Computed values

Within r2SCAN, BiTeF (space group P63mc) (+2% (0001) biaxial strain, out-of-plane dimension fixed) is found to have a mean high-frequency relative permittivity of 7.945 and a polarization-averaged long-wavelength refractive index of 2.819.